Calculated properties

compound & space group & functional & result \\
\hline
LaRhGe & Pnma & r²SCAN & unit-cell volume 245.0 Å³; number of atoms in the cell 12; volume per atom 20.42 Å³ \\
Sn3Ti3CoSeS & P-6 & HISS+SOC & cell volume V 163.7 Å³; number of formula units Z 1 \\
LiCaTiH6 & F-43m & PET-OMat-S (machine-learned potential) & unit-cell volume (Z = 4) 419.3 Å³ \\
Zr4CN3 & Pmmm & AM05 & volume of the unit cell (8 atoms) 96.58 Å³ \\
C1b MnNiSb & - & r²SCAN & unit-cell volume 204.4 Å³; number of formula units Z 4 \\
SrHg2Tl & P4/mmm & r²SCAN & unit cell volume 114.4 Å³; number of atoms in the cell 4 \\
wurtsalt ZnZrN2 & - & DFT-LDA & unit cell volume 47.37 Å³; number of atoms in the cell 4 \\
ScCuS2 & R-3m & SevenNet-0 (machine-learned potential) & cell volume V (hexagonal axes) 262.8 Å³; number of formula units Z 3 \\
CdAt2 & R-3m & r²SCAN+D3(BJ) & conventional cell volume (hexagonal axes) 701.4 Å³; number of atoms in the cell 18 \\
YNiAs & P63/mmc & WC & conventional cell volume (6 atoms) 106.4 Å³ \\
CuHg2AlS4 & I-42m & PET-OMat-S+D3(BJ) (machine-learned potential) & unit-cell volume (Z = 2) 346.1 Å³; volume per atom 21.63 Å³ \\
Hf3ZrC2N2 & P-6m2 & DFT-LDA & unit cell volume 93.75 Å³; number of formula units Z 1 \\
AlN & Fm-3m & GGA-PBEsol & volume of the conventional unit cell (Z = 4) 66.38 Å³ \\
GaAlO3 & R3m & GGA-PBEsol & cell volume V (hexagonal axes) 291.1 Å³; number of formula units Z 6; volume per atom 9.702 Å³ \\
Hf5S2Se6Te2 & P3m1 & r²SCAN+D3(BJ) & conventional cell volume 383.0 Å³; number of atoms in the cell 15 \\
Ba3P2 & I-42d & HSE & volume of the unit cell (Z = 16) 2850 Å³; volume per atom 35.63 Å³ \\